formula & symmetry & theory & result \\
\hline
Rb2ZrBr6 & Fm-3m, #225 & PET-OMat-S (machine-learned potential) & unit cell volume 1334 Å³; number of atoms in the cell 36 \\
Be4TeSe3 & P-43m, #215 & PET-OMAD-S+D3(BJ) (machine-learned potential) & unit cell volume (8 atoms) 140.5 Å³; volume per atom 17.56 Å³ \\
PdAg & P-6m2, #187 & EAM (force field) & unit cell volume (Z = 1) 31.55 Å³ \\
AuCu & Amm2, #38 & EAM (force field) & unit cell volume 60.53 Å³; number of formula units Z 2 \\
SnMoSe4 & P-6m2, #187 & LDA & unit cell volume (Z = 1) 129.5 Å³ \\
La2PtSi3 & C2 & PBEsol & unit cell volume 253.8 Å³; number of atoms in the cell 12; volume per atom 21.15 Å³ \\
CdBeO2 & I-42d, #122 & r2SCAN & unit cell volume 165.6 Å³; number of formula units Z 4 \\
Cd3Se2Te & P3m1, #156 & LDA & unit cell volume (Z = 1) 172.2 Å³; volume per atom 28.70 Å³ \\